Computed values

crystal	symmetry	method	result
Ba2TaO3N	Immm, #71	r2SCAN	C11 258 GPa; C12 72.1 GPa; C13 69.5 GPa; C22 280 GPa; C23 58.8 GPa; C33 188 GPa
Cs2Li2UTe4	C2/m, #12	r²SCAN+rVV10	electron effective mass along the b axis 2.2 m_e; electron mass 25° off the [101] direction 26 m_e
NbV2Se4	C2/m, #12	r2SCAN	energy separation to the next valence band of the same spin 0.03 eV
NaRhSe2	R3m, #160	PBEsol	min. optical phonon freq. at Γ (imag. as negative) 90.88 cm-1